formula & theory & remark & result \\
\hline
amorphous 77.8Al2O3·7.4La2O3·14.8SiO2 & r2SCAN+rVV10 & a learned potential made the glass; this method failed its lab check; its conductivities tend to be low & Allen-Feldman thermal conductivity (600 K) 1.55 W/(m K) \\
amorphous 73.9Al2O3·26.1WO3 & r2SCAN+rVV10 & a learned potential made the glass; this method failed its lab check; its conductivities tend to be low & Allen-Feldman thermal conductivity (100 K) 0.419 W/(m K); Allen-Feldman thermal conductivity (150 K) 0.657 W/(m K); Allen-Feldman thermal conductivity (200 K) 0.841 W/(m K); Allen-Feldman thermal conductivity (250 K) 0.977 W/(m K); Allen-Feldman thermal conductivity (400 K) 1.21 W/(m K); Allen-Feldman thermal conductivity (500 K) 1.29 W/(m K) \\
amorphous N43Si31H26 at 2.112 g/cm³ & r2SCAN+rVV10 & a learned potential made the glass; this method failed its lab check; its conductivities tend to be low & Allen-Feldman thermal conductivity (600 K) 1.01 W/(m K) \\
a-(B2O3)0.5(Y2O3)0.32(Al2O3)0.18 & r2SCAN+rVV10 & a learned potential made the glass; this method failed its lab check; its conductivities tend to be low & Allen-Feldman thermal conductivity (100 K) 0.398 W/(m K); Allen-Feldman thermal conductivity (150 K) 0.528 W/(m K); Allen-Feldman thermal conductivity (200 K) 0.611 W/(m K); Allen-Feldman thermal conductivity (250 K) 0.667 W/(m K); Allen-Feldman thermal conductivity (400 K) 0.762 W/(m K); Allen-Feldman thermal conductivity (500 K) 0.798 W/(m K) \\
amorphous 40.8La2O3·59.2ZrO2 & r2SCAN+rVV10 & a learned potential made the glass; this method failed its lab check; its conductivities tend to be low & Allen-Feldman thermal conductivity (600 K) 0.866 W/(m K) \\
amorphous Ge44Ag21Te35 & r2SCAN+rVV10 & a learned potential made the glass; this method failed its lab check; its conductivities tend to be low & Allen-Feldman thermal conductivity (600 K) 0.197 W/(m K) \\
a-Si24B55N21 (2.446 g/cc) & r2SCAN+rVV10 & a learned potential made the glass; the alloy has partly unmixed; this method failed its lab check; its conductivities tend to be low & Allen-Feldman thermal conductivity (100 K) 0.426 W/(m K); Allen-Feldman thermal conductivity (150 K) 0.663 W/(m K); Allen-Feldman thermal conductivity (200 K) 0.841 W/(m K); Allen-Feldman thermal conductivity (250 K) 0.969 W/(m K); Allen-Feldman thermal conductivity (400 K) 1.18 W/(m K); Allen-Feldman thermal conductivity (500 K) 1.25 W/(m K) \\
amorphous 54.3Y2O3·18.1Sc2O3·15.5ZrO2·12.1HfO2 & r2SCAN+rVV10 & a learned potential made the glass; this method failed its lab check; its conductivities tend to be low & Allen-Feldman thermal conductivity (600 K) 1.07 W/(m K) \\
amorphous 60.1HfO2·25.9Y2O3·10.5La2O3·3.5Al2O3 & r2SCAN+rVV10 & a learned potential made the glass; this method failed its lab check; its conductivities tend to be low & Allen-Feldman thermal conductivity (600 K) 0.918 W/(m K) \\
amorphous Si80Al12Ca8 oxide & r2SCAN+rVV10 & a learned potential made the glass; this method failed its lab check; its conductivities tend to be low & Allen-Feldman thermal conductivity (600 K) 1.13 W/(m K) \\
amorphous 59HfO2·35ZrO2·6BaO & r2SCAN+rVV10 & a learned potential made the glass; this method failed its lab check; its conductivities tend to be low & Allen-Feldman thermal conductivity (100 K) 0.404 W/(m K); Allen-Feldman thermal conductivity (150 K) 0.562 W/(m K); Allen-Feldman thermal conductivity (200 K) 0.680 W/(m K); Allen-Feldman thermal conductivity (250 K) 0.766 W/(m K); Allen-Feldman thermal conductivity (400 K) 0.901 W/(m K); Allen-Feldman thermal conductivity (500 K) 0.943 W/(m K) \\
amorphous 96.4ZrO2·3.6La2O3 & r2SCAN+rVV10 & a learned potential made the glass; this method failed its lab check; its conductivities tend to be low & Allen-Feldman thermal conductivity (600 K) 1.18 W/(m K) \\
a-Ge39Sb28Te13Se20 & r2SCAN+rVV10 & a learned potential made the glass; this method failed its lab check; its conductivities tend to be low & Allen-Feldman thermal conductivity (600 K) 0.167 W/(m K) \\
amorphous Zr53Ba47 oxynitride with 30% N & r2SCAN+rVV10 & a learned potential made the glass; this method failed its lab check; its conductivities tend to be low & Allen-Feldman thermal conductivity (100 K) 0.342 W/(m K); Allen-Feldman thermal conductivity (150 K) 0.441 W/(m K); Allen-Feldman thermal conductivity (200 K) 0.510 W/(m K); Allen-Feldman thermal conductivity (250 K) 0.557 W/(m K); Allen-Feldman thermal conductivity (400 K) 0.629 W/(m K); Allen-Feldman thermal conductivity (500 K) 0.651 W/(m K) \\
amorphous As28Ge8Se59S5 & r2SCAN+rVV10 & a learned potential made the glass; this method failed its lab check; its conductivities tend to be low & Allen-Feldman thermal conductivity (100 K) 0.131 W/(m K); Allen-Feldman thermal conductivity (150 K) 0.139 W/(m K); Allen-Feldman thermal conductivity (200 K) 0.143 W/(m K); Allen-Feldman thermal conductivity (250 K) 0.144 W/(m K); Allen-Feldman thermal conductivity (400 K) 0.147 W/(m K); Allen-Feldman thermal conductivity (500 K) 0.147 W/(m K) \\
amorphous 38.9Al2O3·61.1HfO2 & r2SCAN+rVV10 & a learned potential made the glass; this method failed its lab check; its conductivities tend to be low & Allen-Feldman thermal conductivity (600 K) 1.17 W/(m K) \\
a-Si71O10H19 (2.207 g/cc) & r2SCAN+rVV10 & a learned potential made the glass; this method failed its lab check; its conductivities tend to be low & Allen-Feldman thermal conductivity (600 K) 0.651 W/(m K) \\
amorphous 49.2In2O3·20.3Ga2O3·30.5MgO & r2SCAN+rVV10 & a learned potential made the glass; this method failed its lab check; its conductivities tend to be low & Allen-Feldman thermal conductivity (100 K) 0.434 W/(m K); Allen-Feldman thermal conductivity (150 K) 0.580 W/(m K); Allen-Feldman thermal conductivity (200 K) 0.682 W/(m K); Allen-Feldman thermal conductivity (250 K) 0.753 W/(m K); Allen-Feldman thermal conductivity (400 K) 0.861 W/(m K); Allen-Feldman thermal conductivity (500 K) 0.893 W/(m K) \\
amorphous Hf39Zr36La25 oxide & r2SCAN+rVV10 & a learned potential made the glass; this method failed its lab check; its conductivities tend to be low & Allen-Feldman thermal conductivity (100 K) 0.425 W/(m K); Allen-Feldman thermal conductivity (150 K) 0.588 W/(m K); Allen-Feldman thermal conductivity (200 K) 0.706 W/(m K); Allen-Feldman thermal conductivity (250 K) 0.789 W/(m K); Allen-Feldman thermal conductivity (400 K) 0.916 W/(m K); Allen-Feldman thermal conductivity (500 K) 0.953 W/(m K) \\
a-Ge48Te14Se38 & r2SCAN+rVV10 & a learned potential made the glass; this method failed its lab check; its conductivities tend to be low & Allen-Feldman thermal conductivity (600 K) 0.188 W/(m K) \\
amorphous 76.3ZnO·20.6WO3·3.1In2O3 & r2SCAN+rVV10 & a learned potential made the glass; this method failed its lab check; its conductivities tend to be low & Allen-Feldman thermal conductivity (600 K) 0.660 W/(m K) \\
a-C51H49 (at.%, 1.626 g/cc) & r2SCAN+rVV10 & a learned potential made the glass; this method failed its lab check; its conductivities tend to be low & Allen-Feldman thermal conductivity (600 K) 1.10 W/(m K) \\
amorphous 62.2ZnO·26.7GeO2·11.1In2O3 & r2SCAN+rVV10 & a learned potential made the glass; this method failed its lab check; its conductivities tend to be low & Allen-Feldman thermal conductivity (100 K) 0.418 W/(m K); Allen-Feldman thermal conductivity (150 K) 0.533 W/(m K); Allen-Feldman thermal conductivity (200 K) 0.606 W/(m K); Allen-Feldman thermal conductivity (250 K) 0.656 W/(m K); Allen-Feldman thermal conductivity (400 K) 0.732 W/(m K); Allen-Feldman thermal conductivity (500 K) 0.755 W/(m K) \\
amorphous Hf83Al17 oxynitride with 5% N & r2SCAN+rVV10 & a learned potential made the glass; this method failed its lab check; its conductivities tend to be low & Allen-Feldman thermal conductivity (100 K) 0.400 W/(m K); Allen-Feldman thermal conductivity (150 K) 0.560 W/(m K); Allen-Feldman thermal conductivity (200 K) 0.685 W/(m K); Allen-Feldman thermal conductivity (250 K) 0.779 W/(m K); Allen-Feldman thermal conductivity (400 K) 0.934 W/(m K); Allen-Feldman thermal conductivity (500 K) 0.983 W/(m K) \\